First-principles data

We ran the Boltzmann equation for a metal (on r2SCAN's electron-phonon coupling, with PBEsol's spin-orbit correction) on hexagonal HfZr (#187) and found that its mean free path of electrons at 300 K in r2SCAN, with any correction for spin-orbit coupling is 4.5 nm, its phonon-limited resistivity at 300 K in r2SCAN, with any correction for spin-orbit coupling is 39.73 μΩ cm, its resistivity at 300 K of a square wire 8 nm wide in r2SCAN, with any correction for spin-orbit coupling is 54.6 μΩ cm, its Drude lifetime of the electrons at 300 K is 8.4 fs, its ratio of the highest to the lowest resistivity by direction in r2SCAN, with any correction for spin-orbit coupling is 1.18 and its phonon-limited resistivity at 300 K along the best direction in r2SCAN, with any correction for spin-orbit coupling is 37.71 μΩ cm.